HSE06 gives FeTaNb$_2$Se$_{10}$ [Pm, monoclinic] a calculated VBM–CBM gap of 0.00 eV.